Computed values

According to r²SCAN, ScMgZr4 (P21/m, No. 11) has a total magnetic moment of 0.00 μB per formula unit.
According to r2SCAN+D4, LuSeCl (Pbcn) has a total spin moment of 0.00 μB/formula unit.